Calculated properties

Q: What does DFT-PBEsol give for RbTeO4F (space group P-1, #2)?
A: The density is 3.717 g/cm³, the mean distance to the nearest neighbour is 1.876 Å, the lattice constant a is 5.875 Å, the lattice constant b is 6.471 Å, the lattice constant c is 7.330 Å and the mean distance from the Te site to its 3 nearest neighbours is 1.857 Å.

Task: estimate the r2SCAN+rVV10 result for amorphous Ge44As8Se24Te24 (remark: a learned potential made the glass).
Answer: density 5.07 g/cm³

Task: estimate the r2SCAN+rVV10 result for TaYF8 (space group Pc, #7).
Answer: density 5.63 g/cm³, energy above competing phases 6 meV/atom and cohesive energy 5.88 eV/atom

Task: estimate the DFT (r2SCAN) result for V2TaC (space group Cmcm, #63).
Answer: density 10.34 g/cm³, energy above competing phases 59 meV/atom and states at Fermi level 0.36 per eV per atom

Task: estimate the r2SCAN+rVV10 result for Tm2GeTe4 (space group C2/m, #12).
Answer: density 6.93 g/cm³ and energy above competing phases 55 meV/atom

Task: estimate the DFT (r2SCAN) result for Ru2CoW (space group P4/mmm, #123).
Answer: density 13.9 g/cm³

Q: What does DFT (r2SCAN) give for amorphous Fe–Si–B (80 at.% Fe, 8 at.% Si and 12 at.% B) (remark: a learned potential made the glass)?
A: The density is 7.20 g/cm³.

Q: What does r2SCAN+rVV10 give for RhTa13O34 (space group P-1)?
A: The density is 8.86 g/cm³, the energy above competing phases is 7 meV/atom and the cohesive energy is 7.41 eV/atom.

Task: estimate the r2SCAN+rVV10 result for Cu4(SO4)Se (space group P4/n).
Answer: density 5.27 g/cm³, energy above competing phases 88 meV/atom and cohesive energy 4.09 eV/atom

Q: What does DFT (r2SCAN) give for Hf5C4Se (space group R-3m, #166)?
A: The density is 12.17 g/cm³, the mean distance to the nearest neighbour is 2.324 Å, the lattice constant a is 3.353 Å, the lattice constant c is 42.85 Å and the mean distance from the Se site to its 6 nearest neighbours is 2.793 Å.

Q: What does r2SCAN+rVV10 give for amorphous Al-Si-O-N (cation ratio Al:Si = 65:35, N/(N+O) = 0.37) (remark: a learned potential made the glass)?
A: The density is 3.02 g/cm³.

Q: What does DFT (r2SCAN) give for Fe3V17Sb16 (space group P2, #3)?
A: The density is 6.88 g/cm³, the energy above competing phases is 98 meV/atom, the cohesive energy is 3.88 eV/atom and the states at Fermi level is 0.38 per eV per atom.

Task: estimate the DFT (r2SCAN) result for AlNi4Ge3 (space group R3, #146).
Answer: density 8.02 g/cm³, energy above competing phases 118 meV/atom, cohesive energy 4.48 eV/atom and states at Fermi level 0.41 per eV per atom

Q: What does r2SCAN+rVV10 give for amorphous La0.58Ge0.24Hf0.18Ox (remark: a learned potential made the glass)?
A: The density is 6.438 g/cm³, the Young's modulus is 87.567 GPa, the mean coordination of the cations is 6.251, the mean bond length is 2.317 Å and the formation energy is -3.292 eV/atom.

Task: estimate the r2SCAN+D3(BJ) result for Mo2TiZrS8 (space group Cm, #8).
Answer: density 4.279 g/cm³, mean distance to the nearest neighbour 2.417 Å, lattice constant a 11.59 Å, lattice constant b 6.568 Å, lattice constant c 7.156 Å and β of the conventional cell 123.2 °

Task: estimate the r2SCAN+U result for Gd2W4O15 (space group P21/c).
Answer: density 6.24 g/cm³ and energy above competing phases 28 meV/atom